Computed values

W2MoS5Te (space group P3m1, No. 156); r2SCAN+D3(BJ); unit cell volume (9 atoms): 171.4 Å³
RbNiSbF6 (space group P3, No. 143); PBEsol0; unit cell volume (Z = 1): 152.9 Å³